Simulation summary

[DFT (r2SCAN)] ScNiAl3 in P21/m: volume-normalized absorption cross section of a small nanosphere in water (400–700 nm) = 14 μm²/μm³, volume-normalized absorption cross section of a small nanosphere in water (700–1350 nm) = 5.8 μm²/μm³
[HSE06+SOC] PbTi3O7 in P21/m, holes: thermoelectric power (TEP) at 900 K with doping of 1e+18 per cubic centimetre = 736 uV/K, thermoelectric power (TEP) at 900 K with doping of 1e+19 per cubic centimetre = 538 uV/K, thermoelectric power (TEP) at 900 K with doping of 1e+20 per cubic centimetre = 340 uV/K, thermoelectric power (TEP) at 900 K with doping of 1e+21 per cubic centimetre = 143 uV/K
[DFT (r2SCAN)] BaTeF6 in Fdd2, F 1s core level, reference: LiF, in space group 225: core-level ΔE_b = 0.63 eV, core-level shift in the initial-state approximation = 1.76 eV, relaxation contribution to the binding energy shift = -1.13 eV
[DFT (r2SCAN)] HfNiAs in Pnma: K_0 = 179 GPa
[DFT (r2SCAN)] Zr3NiAl3Ge2 in P-62m: Zr 4d projected DOS at the Fermi level (states/eV per Zr atom) = 0.95, Ni 3d projected DOS at the Fermi level (states/eV per Ni atom) = 0.57, Al 3p projected DOS at the Fermi level (states/eV per Al atom) = 0.14, Ge 4s projected DOS at the Fermi level (states/eV per Ge atom) = 0.008, Ge 4p projected DOS at the Fermi level (states/eV per Ge atom) = 0.087
[hybrid DFT (HSE06)] Na3Y4AgSe6S2 in P2/m: calculated electronic band gap E_g with SOC included = 2.31 eV
[DFT (r2SCAN)] MnNi2Pt6 in C2/m: Mn-site V_zz = -2.35 ×10²¹ V/m², asymmetry parameter η of the Mn EFG tensor = 0.12, magnitude of the Mn quadrupole coupling constant = 18.8 MHz, highest zero-field quadrupole resonance frequency of the Mn nuclei = 5.61 MHz, Ni-site V_zz = 4.75 ×10²¹ V/m², asymmetry parameter η of the Ni EFG tensor = 0.21
[r²SCAN+rVV10] PtZrSnSe6 in P-31c: D_calc = 6.478 g/cc, avg. NN distance r_NN = 2.576 Å, unit-cell parameter a = 6.493 Å, c lattice constant = 12.34 Å
[DFT (r2SCAN)] ordered HgAs1.5P0.5 in C2: formation energy per atom = 0.00 eV per atom
[DFT (r2SCAN)] olivine-type CaYGaO4 in Pnma: C44 = 55.6 GPa, C55 = 68.9 GPa, C66 = 61.4 GPa
[r²SCAN+U] Ba2Mn(AsO4)2 in P21/c: formation energy per atom = -2.35 eV per atom
[DFT (r2SCAN)] DyRuSi in Pnma: C44 = 69.8 GPa, C55 = 48.2 GPa, C66 = 85.8 GPa